VCuZn6 (space group Amm2)
functional: DFT (r2SCAN)
Cu quadrupolar coupling constant C_Q (absolute value): 7.21 MHz
highest Cu NQR frequency: 3.79 MHz